Computed values

SrRu2O6 (P-31m, no. 162) (bands: r2scan) was studied in constrained RPA (on r²SCAN's bands without spin), where its on-site Coulomb repulsion U in the frontier d bands from constrained RPA equals 3.0 eV, its Hund's exchange JH of the frontier d bands from constrained RPA equals 0.25 eV, its cRPA U/W ratio of the frontier d bands equals 1.29 and its ion-to-ion electron-transfer cost over the orbitals' spread due to hopping equals 1.53.